First-principles data

Q: What does r²SCAN with HSE06 band edges give for the silicon vacancy in Ca4SiN4 (#14)?
A: The full width at half maximum of the emission band at room temperature for hole capture at charge +1 is 0.46 eV.

Task: estimate the DFT-r2SCAN result for ordered Hf0.5Ti2.5Mn2 (#123).
Answer: ε′(633 nm) 2.4 and Im(ε) at 633 nm 17